DFT results

Hg4S3Te (space group R3m) by r2SCAN+SOC -> volume of the conventional unit cell (hexagonal axes, 24 atoms) 670.6 Å³, volume per atom 27.94 Å³
L10 NiPd (space group P4/mmm) by r²SCAN -> volume of the conventional unit cell (Z = 1) 25.80 Å³, volume per atom 12.90 Å³
YIn4N5 (space group P3m1, #156) by r²SCAN -> volume of the conventional unit cell 1236 Å³, number of formula units Z 8
CuIn2Bi (space group R3m, #160) by r²SCAN -> volume of the conventional unit cell (hexagonal axes) 296.7 Å³, number of formula units Z 3
rutile VO2 (space group P42/mnm) by MACE-MPA-0 (machine-learned potential) -> volume of the conventional unit cell 62.04 Å³, number of formula units Z 2
Hf4SiN3 (space group P63/mmc, #194) by r²SCAN -> volume of the conventional unit cell 210.9 Å³, number of atoms in the cell 16
zinc-blende aluminum phosphide by PBEsol -> volume of the conventional unit cell 163.4 Å³, number of atoms in the cell 8
ZrTaB2 (space group Amm2, #38) by r²SCAN -> volume of the conventional unit cell 98.64 Å³, number of atoms in the cell 8, volume per atom 12.33 Å³
Ni3Si (space group Pm-3m) by AM05 -> volume of the conventional unit cell (Z = 1) 41.21 Å³, volume per atom 10.30 Å³
Ag4Mg2Ni3O8 (space group P2/m, #10) by r²SCAN -> volume of the conventional unit cell 195.8 Å³, number of atoms in the cell 17
gadolinia (Gd2O3) (space group P-4m2, #115) by PBEsol -> volume of the conventional unit cell (Z = 1) 79.47 Å³, volume per atom 15.89 Å³
Hf6Mn3NiIr2 (space group Immm, #71) by r2SCAN+rVV10 -> volume of the conventional unit cell (Z = 2) 385.6 Å³
Fe5Zn3 (space group R-3m, #166) by r²SCAN -> volume of the conventional unit cell (hexagonal axes, 24 atoms) 296.2 Å³
TiRu3CN3 (space group P3m1, #156) by PET-OMat-S (machine-learned potential) -> volume of the conventional unit cell (Z = 1) 84.30 Å³
Ni4Ga3Sb (space group Im-3m, #229) by r2SCAN+rVV10 -> volume of the conventional unit cell 205.8 Å³, number of atoms in the cell 16
CdPbAs2 (space group P-4m2, #115) by r²SCAN -> volume of the conventional unit cell 120.0 Å³, number of atoms in the cell 4
In2GaAs2Sb (space group P-3m1, #164) by PET-OMat-S (machine-learned potential) -> volume of the conventional unit cell 143.3 Å³, number of atoms in the cell 6, volume per atom 23.88 Å³
RuMoN2 (space group R-3m, #166) by PBEsol -> volume of the conventional unit cell (hexagonal axes, 12 atoms) 115.6 Å³
aluminium phosphate (AlPO4) (space group I-42m, #121) by PBE+D3(BJ) -> volume of the conventional unit cell 146.3 Å³, number of formula units Z 2
TiSnO4 (space group I41md, #109) by rigid-ion Morse (force field) -> volume of the conventional unit cell (Z = 4) 269.4 Å³
MgV4O5 (space group I4/m, #87) by r2SCAN+U -> volume of the conventional unit cell 198.8 Å³, number of formula units Z 2
CSi7 (space group R3, #146) by GFN1-xTB (tight binding) -> volume of the conventional unit cell (hexagonal axes, 24 atoms) 416.1 Å³, volume per atom 17.34 Å³
ScCu2Al (space group Fm-3m) by PET-OMat-S (machine-learned potential) -> volume of the conventional unit cell (Z = 4) 238.4 Å³
InAlP2 (space group P3m1) by PBEsol -> volume of the conventional unit cell 91.23 Å³, number of atoms in the cell 4
LuZrRu6B (space group F-43m, #216) by r²SCAN -> volume of the conventional unit cell (Z = 4) 524.5 Å³, volume per atom 14.57 Å³
FeGaSi (space group F-43m, #216) by r2SCAN-L (remark: doubtful: a missing or small moment may come from starting with too little spin, or none) -> volume of the conventional unit cell (12 atoms) 167.4 Å³, volume per atom 13.95 Å³
Mg2PCl (space group P3m1, #156) by SCAN -> volume of the conventional unit cell (Z = 1) 85.61 Å³, volume per atom 21.40 Å³
CrNbHfN3 (space group Imm2, #44) by PET-OMat-S (machine-learned potential) -> volume of the conventional unit cell (Z = 2) 127.8 Å³, volume per atom 10.65 Å³
Ti4Ta4W3 (space group C2/m, #12) by PET-OMat-S (machine-learned potential) -> volume of the conventional unit cell 377.4 Å³, number of atoms in the cell 22, volume per atom 17.15 Å³
B-tantala by r2SCAN+rVV10 -> volume of the conventional unit cell 330.7 Å³, number of atoms in the cell 28, volume per atom 11.81 Å³
Na2Ca2Ta3O10 (space group I4/mmm, #139) by r²SCAN -> volume of the conventional unit cell 443.0 Å³, number of atoms in the cell 34, volume per atom 13.03 Å³
Ba2Au4H (space group P-6m2, #187) by r²SCAN -> volume of the conventional unit cell 173.9 Å³, number of atoms in the cell 7